First-principles data

monoclinic Ti<sub>3</sub>Ga<sub>4</sub>O<sub>12</sub> in No. 12, partner: Cu(001), face: (2 0 -1) by r2SCAN+rVV10 => work of adhesion to Cu(001) by r2SCAN+rVV10 0.44 J/m², wetting ratio with Cu(001) by r2SCAN+rVV10 0.11, energy of the interface with Cu(001) by r2SCAN+rVV10 2.74 J/m²